DFT results

monoclinic B3Fe10 in C2/c (double counting: fixed, kelvin: 600) was studied in PBEsol+DMFT at 600 K with a fixed double counting, where its magnetic-ion PDOS normalized to the total DOS at the poorer DMFT gap edge (0 when the gap is absent or determined by a wide band) equals 0.0 %.